{"compound": "Zn2SnSiP4", "space_group": "I-4", "system": "Li on Zn's site, site 2c at 0 0.5 0.25", "method": "r²SCAN with HSE06 band edges", "(−/0) charge transition level above the VBM [eV]": 0.04, "(−/0) charge transition level below the CBM [eV]": 1.91}
{"compound": "Ca2AuSb", "space_group": "Fm-3m, #225", "system": "interstitial hydrogen atom (H_i)", "method": "r²SCAN+rVV10 with HSE06 band edges", "(−/+) charge transition level above the VBM [eV]": 0.12, "(−/+) charge transition level below the CBM [eV]": 0.23}
{"compound": "wurtzite GaAs", "system": "gallium-site zinc (ZnGa)", "method": "r²SCAN with HSE06 band edges", "(−/0) charge transition level above the VBM [eV]": 0.04, "(−/0) charge transition level below the CBM [eV]": 1.31, "experiment": "GaAs (F-43m): defect level above the valence band = 30.6 meV (for Zn, shallow acceptor ground state, low temperature, photoconductivity); GaAs (phase not stated): defect level above the valence band = 30.7 meV (for Zn, 5 K, acceptor, free-to-bound photoluminescence)"}
{"compound": "alpha-quartz SiO2", "space_group": "P3221", "system": "N on O's site next to interstitial Li", "method": "r2SCAN meta-GGA", "(0/+) charge transition level above the VBM [eV]": 1.51}
{"compound": "WO3", "space_group": "P2_1/c, #14", "system": "tungsten-site tin (SnW)", "method": "DD-RSH-CAM", "(2−/−) charge transition level above the VBM [eV]": 2.15, "(2−/−) charge transition level below the CBM [eV]": 1.82}
{"compound": "ordered Hg0.5Zn0.5Te", "space_group": "P-4m2, #115", "system": "native tellurium interstitial (Te_i)", "method": "r²SCAN+rVV10 with HSE06 band edges", "(0/+) charge transition level above the VBM [eV]": 0.34, "(0/+) charge transition level below the CBM [eV]": 0.62}
{"compound": "BN", "space_group": "F-43m", "system": "interstitial H", "method": "HSE06 hybrid DFT", "(−/+) charge transition level above the VBM [eV]": 3.95, "(−/+) charge transition level below the CBM [eV]": 1.84}
{"compound": "SrGa2Ge2O8", "space_group": "P2_1/c, #14", "system": "vacancy on the germanium sublattice (VGe), reduced coordinates (0.44, 0.7, 0.06), position 4e", "method": "HSE06 hybrid DFT", "remark": "further charges may be stable", "(2−/0) charge transition level above the VBM [eV]": 3.26, "(2−/0) charge transition level below the CBM [eV]": 1.88, "(4−/2−) charge transition level above the VBM [eV]": 4.19, "(4−/2−) charge transition level below the CBM [eV]": 0.96}